First-principles data

r2SCAN+rVV10 predicts that cesium silver scandium telluride (CsAgScTe3) in P2_1/m, no. 11 has a D(EF) with spin-orbit interaction of 0.31 per eV per atom.
r²SCAN gives the La-Ir-Ga compound La2Ir5Ga4 in Fmmm, no. 69 a D(EF) with spin-orbit interaction of 0.45 per eV per atom.
r2SCAN+rVV10 predicts that Rb3Pb2NpTe6 in C2/m has a D(EF) with spin-orbit interaction of 0.45 per eV per atom.
r²SCAN gives iridium tin silicide (Ir2SnSi) in Pmmn, no. 59 a D(EF) with spin-orbit interaction of 0.26 per eV per atom.
r2SCAN+rVV10 predicts that KPtCl6 in C2/c has a D(EF) with spin-orbit interaction of 0.65 per eV per atom and an atomisation energy per atom including spin-orbit effects of 2.80 eV atom⁻¹.
r²SCAN predicts that Sc2NiIr in Fm-3m has a D(EF) with spin-orbit interaction of 0.58 per eV per atom and an atomisation energy per atom including spin-orbit effects of 5.56 eV atom⁻¹.
r²SCAN gives palladium bismuth antimonide (Pd7BiSb2) in I4/mmm, no. 139 a D(EF) with spin-orbit interaction of 0.58 per eV per atom.
r²SCAN predicts that hafnium ruthenium boride (Hf2Ru5B4) in Pbam, no. 55 has a D(EF) with spin-orbit interaction of 0.41 per eV per atom and an atomisation energy per atom including spin-orbit effects of 6.74 eV atom⁻¹.
r²SCAN gives the Zr-Pt-Cu-In compound ZrPtCuIn in F-43m, no. 216 a D(EF) with spin-orbit interaction of 0.35 per eV per atom.
r²SCAN predicts that the Mg-Pt-Zn compound Mg2PtZn3 in R-3m, no. 166 has a D(EF) with spin-orbit interaction of 0.26 per eV per atom and an atomisation energy per atom including spin-orbit effects of 2.64 eV atom⁻¹.
r²SCAN gives Ir2FeAl in P4/mmm a D(EF) with spin-orbit interaction of 0.28 per eV per atom and an atomisation energy per atom including spin-orbit effects of 5.83 eV atom⁻¹.